Simulation summary

orthorhombic SrCaSi(100)/orthorhombic Rb2P3(001) interface by r2SCAN+rVV10 -> work of separation W_sep 0.63 J/m², minimum atom–atom distance between film and substrate 2.94 Å, interface dipole potential step ΔV 1.37 eV
cubic Ni3Ge(100)/tetragonal Bi2O2Se(112) interface by r2SCAN+rVV10 (remark: this method failed a lab check: work of separation) -> work of separation W_sep 2.15 J/m²
body-centered cubic Na(110)/bixbyite Dy2O3(110) interface by r2SCAN+rVV10 (remark: this method failed a lab check: work of separation) -> work of separation W_sep 0.741 J/m²
Os(0001)/Zr-terminated ZrB2(0001) interface by r2SCAN+rVV10 -> work of separation W_sep 5.60 J/m², W_adh (upper limit 2 × metal surface energy) 5.60 J/m², wetting angle θ 58 °, interfacial separation 2.46 Å
defect chalcopyrite ZnIn2Te4(100)/tetragonal AlInAs2(100) [zincblende (110)] interface by r2SCAN+rVV10 -> work of separation W_sep 0.50 J/m², minimum atom–atom distance between film and substrate 2.56 Å, interface dipole potential step ΔV 0.58 eV
cubic SiGe(110)/trigonal Si3N4(10-10) interface by r2SCAN+rVV10 -> work of separation W_sep 2.53 J/m², minimum atom–atom distance between film and substrate 1.73 Å, interface dipole potential step ΔV 0.717 eV
orthorhombic PtGe2(010)/trigonal Ta2C(01-11) interface by r2SCAN+rVV10 -> work of separation W_sep 2.74 J/m², minimum atom–atom distance between film and substrate 2.06 Å, contact potential difference Φ(PtGe2) − Φ(Ta2C) 0.132 eV
Im-3m Mo(110) on P42/nmc Nb4O5(100) by r2SCAN+rVV10 -> work of separation W_sep 3.83 J/m², minimum atom–atom distance between film and substrate 2.05 Å, contact potential difference Φ(Mo) − Φ(Nb4O5) 0.55 eV
tetragonal TaO2(110)/hexagonal AlN(11-20) interface by r2SCAN+rVV10 (remark: this method failed a lab check: work of separation) -> work of separation W_sep 1.48 J/m²
face-centered cubic Rh(111)/rhombohedral Sb2Te3(0001) interface by r2SCAN+rVV10 (remark: this method failed a lab check: work of separation) -> work of separation W_sep 1.89 J/m²
Fm-3m CdF2(111) on R-3m CdCl2(0001), fit 2 by r2SCAN+rVV10 -> work of separation W_sep 0.230 J/m², minimum atom–atom distance between film and substrate 2.90 Å, interface dipole potential step ΔV 0.386 eV
orthorhombic Ge2ON2(010)/β-TeO3(10-11) interface by r2SCAN+rVV10 -> work of separation W_sep 2.56 J/m², minimum atom–atom distance between film and substrate 1.41 Å, interface dipole potential step ΔV -0.81 eV
monoclinic Ni3Sn4(001)/tetragonal AlInAs2(100) [zincblende (110)] interface by r2SCAN+rVV10 (remark: this method failed a lab check: work of separation) -> work of separation W_sep 1.21 J/m²
tetragonal YSi2(001)/NaCl-type LiI(100) interface by r2SCAN+rVV10 (remark: this method failed a lab check: work of separation) -> work of separation W_sep 0.24 J/m²
t-ZrO2(001)/hexagonal MoTe2(0001) interface, fit 2 by r2SCAN+rVV10 -> work of separation W_sep 0.295 J/m², minimum atom–atom distance between film and substrate 3.29 Å, interface dipole potential step ΔV 0.0759 eV
Bi(0001) on Ta2O5(100) (B-type pentoxide structure) by r2SCAN+rVV10 (remark: this method failed a lab check: a work of adhesion's change between two substrates) -> work of separation W_sep 0.33 J/m², W_adh (upper limit 2 × metal surface energy) 0.33 J/m², wetting angle θ 86 °
hexagonal YB2(11-20)/hexagonal NdGa2(10-12) interface by r2SCAN+rVV10 -> work of separation W_sep 2.22 J/m², minimum atom–atom distance between film and substrate 2.00 Å, contact potential difference Φ(YB2) − Φ(NdGa2) -1.19 eV
cubic SrF2(110)/cubic BaSnO3(100) interface, fit 4 by r2SCAN+rVV10 -> work of separation W_sep 0.974 J/m², minimum atom–atom distance between film and substrate 2.13 Å, interface dipole potential step ΔV -1.05 eV
cubic LaPt2(110)/cubic CdSe(110) interface by r2SCAN+rVV10 (remark: this method failed a lab check: work of separation) -> work of separation W_sep 1.58 J/m²
hexagonal LaZn5(11-21)/cementite-type Cr3C(010) interface by r2SCAN+rVV10 -> work of separation W_sep 4.08 J/m², minimum atom–atom distance between film and substrate 2.39 Å, contact potential difference Φ(LaZn5) − Φ(Cr3C) -1.05 eV
cubic YH2(111)/Cu3Au-type NbIr3(111) interface by r2SCAN+rVV10 -> work of separation W_sep 2.89 J/m², minimum atom–atom distance between film and substrate 1.71 Å, contact potential difference Φ(YH2) − Φ(NbIr3) -2.35 eV
Sb(0001)/CdF2(110) interface by r2SCAN+rVV10 (remark: this method failed a lab check: a work of adhesion's change between two substrates) -> work of separation W_sep 0.55 J/m², W_adh (upper limit 2 × metal surface energy) 0.55 J/m²
Pnma Pt3Ge2(101) on Im-3m W(111), fit 2 by r2SCAN+rVV10 -> work of separation W_sep 4.25 J/m², minimum atom–atom distance between film and substrate 2.57 Å, contact potential difference Φ(Pt3Ge2) − Φ(W) 0.851 eV